DFT results

formula, symmetry, functional, remark, result
tetragonal ZnInGaTe4, I-4, HSE06, -, cell volume 454.9 Å³; number of formula units Z 2
orthorhombic InAl5, Pmmm, PBEsol, -, cell volume (6 atoms) 107.0 Å³; volume per atom 17.84 Å³
MnU2O6, I4/mmm, r²SCAN+U, -, cell volume (18 atoms) 221.0 Å³; volume per atom 12.28 Å³
trigonal B2AlAsSb2, P3m1, PBEsol, -, cell volume 117.2 Å³; number of atoms in the cell 6
monoclinic W4As3Te2I3, Pm, PBE+D3(BJ), -, cell volume (Z = 1) 274.9 Å³
orthorhombic PtCu3Al, Imm2, MACE-MPA-0 (machine-learned potential), -, cell volume 131.5 Å³; number of atoms in the cell 10; volume per atom 13.15 Å³
tetragonal Au2ZnGeS4, I-42m, r²SCANh, -, cell volume 337.2 Å³; number of atoms in the cell 16
rhombohedral RbBF4, R3m, r2SCAN, -, "cell volume (hexagonal axes, 18 atoms) 282.6 Å³; volume per atom 15.70 Å³"
orthorhombic AgZn2GaO4, Ama2, PBEsol, doubtful: it relaxed to a cell whose proportions differ from the given one's by over 8%, cell volume 403.7 Å³; number of atoms in the cell 32
cubic Ir3Rh, Pm-3m, LDA, -, cell volume 55.15 Å³; number of formula units Z 1
tetragonal Pd2CuSn, P4/mmm, HSE06, -, cell volume 61.74 Å³; number of atoms in the cell 4; volume per atom 15.43 Å³
tetragonal La2SnPbO2, P4mm, PBEsol, -, cell volume 138.6 Å³; number of atoms in the cell 6